Computed values

Crystal	Symmetry	Case	Method	Remark	Result	measured
rock-salt strontium monoselenide	Fm-3m, No. 225	N replacing Se (N_Se)	r2SCAN+rVV10 with HSE06 band edges	-	transition level above valence band (+2/+1) 0.33 eV; transition level below conduction band (+2/+1) 2.74 eV; transition level above valence band (+1/0) 0.48 eV; transition level below conduction band (+1/0) 2.58 eV; transition level above valence band (0/-1) 1.42 eV; transition level below conduction band (0/-1) 1.64 eV	-
Ag2HgSiS4	Pmn21	Si vacancy	r2SCAN with HSE06 band edges	further charges may be stable	transition level above valence band (+2/0) 0.72 eV; transition level below conduction band (+2/0) 0.93 eV; transition level above valence band (0/-2) 1.12 eV; transition level below conduction band (0/-2) 0.53 eV; transition level above valence band (-2/-3) 1.29 eV; transition level below conduction band (-2/-3) 0.36 eV	-
brannerite-type cadmium metavanadate	C2/m, No. 12	native vanadium interstitial	r2SCAN with HSE06 band edges	further charges may be stable	transition level above valence band (+5/+4) 1.59 eV; transition level below conduction band (+5/+4) 2.10 eV; transition level above valence band (+4/+3) 1.98 eV; transition level below conduction band (+4/+3) 1.71 eV; transition level above valence band (+3/+2) 2.12 eV; transition level below conduction band (+3/+2) 1.57 eV	-
YSc2N3	P-3m1	Zr on Y's site	HSE	-	transition level above valence band (+1/0) 0.91 eV; transition level below conduction band (+1/0) 0.00 eV	-
hafnium zirconate	Pc, No. 7	Ta replacing Hf (Ta_Hf), ordered alloy structure	HSE	some electrons of Ta_Hf(-3) may be the host's own	transition level above valence band (-1/-3) 5.14 eV; transition level below conduction band (-1/-3) 0.44 eV	-
alpha-quartz SiO2	P3221	C on O's site next to interstitial Cu	HSE	-	transition level above valence band (+2/+1) 0.95 eV; transition level below conduction band (+2/+1) 6.83 eV; transition level above valence band (+1/0) 3.13 eV; transition level below conduction band (+1/0) 4.66 eV; transition level above valence band (0/-1) 5.26 eV; transition level below conduction band (0/-1) 2.52 eV	-
Hg2P2Se6	C2/c, No. 15	Se vacancy (V_Se), Wyck. 8f, x/a = 0.21, y/b = 0.11, z/c = 0.16	r2SCAN+rVV10 with HSE06 band edges	-	transition level above valence band (0/-2) 1.74 eV; transition level below conduction band (0/-2) 0.15 eV	-
sodium tantalum oxide (NaTa3O8)	Ibam, No. 72	Gd replacing Na (Gd_Na)	r2SCAN with HSE06 band edges	further charges may be stable; 4f levels left out	transition level above valence band (+2/+1) 4.19 eV; transition level below conduction band (+2/+1) 0.04 eV; transition level above valence band (+1/0) 4.22 eV; transition level below conduction band (+1/0) 0.01 eV	-
6H-carborundum	P6_3mc, No. 186	As replacing Si (As_Si), 2b position, fractional coordinates 1/3, 2/3, 0.83	r2SCAN with HSE06 band edges	further charges may be stable	transition level above valence band (+1/0) 2.83 eV; transition level below conduction band (+1/0) 0.08 eV	SiC (4H, P63mc): defect level below the conduction band = 66.8 meV (for As, donor, hexagonal site), defect level below the conduction band = 67 meV (for As, donor, hexagonal site, Hall effect)
NiAs-type magnesium telluride	-	samarium incorporated on the magnesium sublattice	HSE	4f levels left out	transition level above valence band (+1/0) 1.50 eV; transition level below conduction band (+1/0) 0.01 eV	-
silver magnesium aluminum telluride (AgMg2AlTe4)	I-42m, No. 121	vanadium replacing Mg	HSE	-	transition level above valence band (+1/0) 0.70 eV; transition level below conduction band (+1/0) 1.98 eV; transition level above valence band (0/-1) 2.56 eV; transition level below conduction band (0/-1) 0.12 eV	-
ZrO2	P42/nmc	interstitial Pd	HSE	further charges may be stable	transition level above valence band (+4/+2) 1.98 eV; transition level below conduction band (+4/+2) 3.73 eV; transition level above valence band (+2/+1) 2.96 eV; transition level below conduction band (+2/+1) 2.76 eV; transition level above valence band (+1/0) 3.27 eV; transition level below conduction band (+1/0) 2.45 eV	-
monoclinic lithium boronitride	-	native N interstitial (N_i)	r2SCAN with HSE06 band edges	-	transition level above valence band (+1/0) 0.68 eV; transition level below conduction band (+1/0) 4.03 eV; transition level above valence band (0/-1) 2.28 eV; transition level below conduction band (0/-1) 2.43 eV; transition level above valence band (-2/-3) 3.33 eV; transition level below conduction band (-2/-3) 1.37 eV	-
Sr2Pt(OH)8	P21/c	Li on Sr's site	r2SCAN with HSE06 band edges	further charges may be stable	transition level above valence band (0/-1) 1.50 eV; transition level below conduction band (0/-1) 3.07 eV	-
copper zinc aluminum selenide (CuZn2AlSe4)	I-42m, No. 121	Zn antisite on the Al site (Zn_Al)	r2SCAN with HSE06 band edges	-	transition level above valence band (0/-1) 0.11 eV; transition level below conduction band (0/-1) 2.13 eV	-
β-dibarium titanate	-	Nb replacing Ti (Nb_Ti)	HSE	-	transition level above valence band (+1/0) 4.61 eV; transition level below conduction band (+1/0) 1.16 eV; transition level above valence band (0/-1) 4.76 eV; transition level below conduction band (0/-1) 1.00 eV; transition level above valence band (-1/-2) 5.55 eV; transition level below conduction band (-1/-2) 0.21 eV	-